palmierite-type Ba<sub>3</sub>P<sub>2</sub>O<sub>8</sub>(0001) grown on hexagonal InGaO<sub>3</sub>(0001) / r²SCAN+rVV10 with HSE06 band edges / valence band offset E<sub>v</sub>(Ba<sub>3</sub>P<sub>2</sub>O<sub>8</sub>) − E<sub>v</sub>(InGaO<sub>3</sub>): 2.82 eV / conduction band offset E<sub>c</sub>(Ba<sub>3</sub>P<sub>2</sub>O<sub>8</sub>) − E<sub>c</sub>(InGaO<sub>3</sub>): 6.58 eV
monoclinic Mn<sub>2</sub>ZnCuBa<sub>2</sub>F<sub>14</sub> in No. 15 / r²SCAN+U / V<sub>zz</sub> at the Ba nucleus: 4.00 ×10²¹ V/m² / EFG asymmetry (Ba): 0.31 / Ba quadrupolar coupling magnitude: 22.8 MHz / position of the highest-frequency peak in the barium NQR spectrum: 11.6 MHz / V<sub>zz</sub> at the Cu nucleus: -22.1 ×10²¹ V/m² / EFG asymmetry (Cu): 0.28
tetragonal Lu<sub>2</sub>CuO<sub>4</sub> (lutetium copper oxide) in No. 139 / r²SCAN+U / V<sub>zz</sub> at the Lu nucleus: 9.52 ×10²¹ V/m² / EFG asymmetry (Lu): 0.00 / Lu quadrupolar coupling magnitude: 803 MHz / position of the highest-frequency peak in the lutetium NQR spectrum: 172 MHz / V<sub>zz</sub> at the Cu nucleus: -3.42 ×10²¹ V/m² / EFG asymmetry (Cu): 0.00
Ga5P4As in I-4m2 / PBEsol / elastic modulus C<sub>13</sub>: 57.77 GPa / elastic modulus C<sub>33</sub>: 129.1 GPa / elastic modulus C<sub>44</sub>: 64.34 GPa / Poisson's ratio (Voigt–Reuss–Hill average): 0.242 / empirical Vickers hardness estimate: 7.691 GPa / aggregate compressional wave velocity V<sub>P</sub>: 5.820 km/s
VTe2 in R3m / r²SCAN+rVV10 / g(E<sub>F</sub>): 0.11 per eV per atom
triclinic TaSeO<sub>5</sub> in No. 1, positive charge carriers (holes) / r²SCAN with spin–orbit coupling (remark: The holes are so heavy that they may hop rather than move in bands, which the calculation assumes) / thermoelectric power (TEP) at 600 K with doping of 1e+18 per cubic centimetre: 780 μV/K / thermoelectric power (TEP) at 600 K with doping of 1e+19 per cubic centimetre: 581 μV/K / thermoelectric power (TEP) at 600 K with doping of 1e+20 per cubic centimetre: 382 μV/K / thermoelectric power (TEP) at 600 K with doping of 1e+21 per cubic centimetre: 180 μV/K
BeSe in P4/nmm / LDA / calculated electronic band gap: 4.04 eV; vs experiment: BeSe (F-43m): band gap = 4.2 eV
tetragonal BiCa<sub>2</sub>Ba<sub>2</sub>AsO in No. 107 / r²SCAN shifted to the HSE06 gap with spin–orbit coupling / ordinary refractive index at 589 nm: 3.27 / real part of the refractive index for E ∥ c at 589 nm: 3.32